Computed values

r2SCAN+D3(BJ) run on mercuric chloride (Pnma, No. 62) finished: volume of the conventional unit cell = 321.5 Å³, number of formula units Z = 4
r²SCAN run on Ca2 Cl1 Cu1 O2 (R3̄m, No. 166) finished: unit-cell volume (hexagonal axes) = 324.5 Å³, number of atoms in the cell = 18, volume per atom = 18.03 Å³
GGA-PBEsol run on Ta-Mo compound Ta₄Mo₃ (P6/mmm, No. 191) finished: cell volume V = 119.6 Å³, number of formula units Z = 1
r2SCAN+rVV10 run on scandium indium sulfide (ScInS₂) (R3̄m, No. 166) finished: unit-cell volume (hexagonal axes, 12 atoms) = 267.2 Å³, volume per atom = 22.27 Å³
DFT-LDA run on Ru-Cu-Al compound RuCuAl₂ (P4/mmm, No. 123) finished: conventional cell volume (Z = 1) = 51.01 Å³
r²SCAN run on Sc4PdIn12 (Im-3m) finished: unit cell volume (34 atoms) = 772.1 Å³
HSE run on rubidium sodium silver oxide (RbNa₂AgO₂) (Pnnm, No. 58) finished: cell volume V = 230.5 Å³, number of atoms in the cell = 12, volume per atom = 19.20 Å³
optB86b-vdW run on As1 Hg1 Sb1 (P3m1, No. 156) finished: cell volume = 79.57 Å³, number of atoms in the cell = 3